SiGe in R3m, no. 160 was studied in Tersoff (force field), where its cell volume (hexagonal axes) equals 510.5 Å³ and its number of formula units Z equals 12.

Within PET-OMat-S (machine-learned potential), KNaH2 in P4/mmm is found to have a cell volume of 76.00 Å³, a number of formula units Z of 1 and a volume per atom of 19.00 Å³.

V4Mo3Rh in P4/mmm, no. 123 was studied in PET-OMat-S (machine-learned potential), where its cell volume equals 114.8 Å³ and its number of formula units Z equals 1.

K2Pb2Te3 in Pnma was studied in r²SCAN+rVV10, where its cell volume equals 1053 Å³ and its number of atoms in the cell equals 28.

Mg4IrRhGe2 in P-6m2, no. 187 was studied in PBEsol, where its cell volume (Z = 1) equals 137.1 Å³.

CsCl-type LaHg in Pm-3m was studied in rSCAN, where its cell volume (2 atoms) equals 59.83 Å³ and its volume per atom equals 29.91 Å³.

Within r2SCAN, Y4O in C2/c is found to have a cell volume (Z = 4) of 582.6 Å³.

Within r2SCAN, Fe3Co5 in Amm2, no. 38 is found to have a cell volume of 180.6 Å³ and a number of formula units Z of 2.

Within SevenNet-0 (machine-learned potential), Gd4SnPTe2 in P2/m, no. 10 is found to have a cell volume (8 atoms) of 232.6 Å³.

Ta2Ga in I4/mcm, no. 140 was studied in r2SCAN, where its cell volume (12 atoms) equals 201.0 Å³.

Within PBEsol, TaRu5Si4 in P4/mmm, no. 123 is found to have a cell volume of 129.1 Å³ and a number of formula units Z of 1.

Within r2SCAN, TlAgPb2F6 in P3m1, no. 156 is found to have a cell volume of 176.9 Å³, a number of formula units Z of 1 and a volume per atom of 17.69 Å³.

LiBF4 in I4_1/amd, no. 141 was studied in PBE0, where its cell volume (24 atoms) equals 242.6 Å³.

CaLa2Y3Te6 in C2/m, no. 12 was studied in r²SCAN+rVV10, where its cell volume equals 742.1 Å³ and its number of formula units Z equals 2.

RhCoAl in Fmmm, no. 69 was studied in SevenNet-0 (machine-learned potential) (remark: doubtful: it relaxed to a cell whose proportions differ from the given one's by over 8%), where its cell volume (Z = 8) equals 360.6 Å³ and its volume per atom equals 15.02 Å³.

C8H7SbTe2 in P2_1, no. 4 was studied in rVV10, where its cell volume equals 509.3 Å³ and its number of atoms in the cell equals 36.

Within r2SCAN, IrAl3 in P6_3/mmc, no. 194 is found to have a cell volume of 122.3 Å³, a number of atoms in the cell of 8 and a volume per atom of 15.29 Å³.

Within PBE, M'-YTaO4 in P2/c is found to have a cell volume of 150.9 Å³ and a number of atoms in the cell of 12.

LaNi2SnP in P4/nmm, no. 129 was studied in r2SCAN, where its cell volume (Z = 2) equals 180.9 Å³.

Zn5Se2Te3 in C2/m, no. 12 was studied in PET-OMAD-S (machine-learned potential), where its cell volume equals 421.3 Å³, its number of formula units Z equals 2 and its volume per atom equals 21.07 Å³.

In2AlGaN3Sb in Pm was studied in HSE06, where its cell volume (8 atoms) equals 134.3 Å³.

In5As3O3 in Pmm2 was studied in SevenNet-l3i5 (machine-learned potential), where its cell volume equals 292.1 Å³ and its number of atoms in the cell equals 11.

Within r²SCAN+rVV10, BaMgZnBi2 in P3m1, no. 156 is found to have a cell volume (Z = 1) of 160.3 Å³.

NdAuO3 in Pbcm, no. 57 was studied in r2SCAN, where its cell volume equals 290.2 Å³ and its number of atoms in the cell equals 20.